Computed values

compound; space group; functional; calculated lowest direct bandgap [eV]
tetragonal Pt4Se3Br2; I-4m2; HSE06; 1.56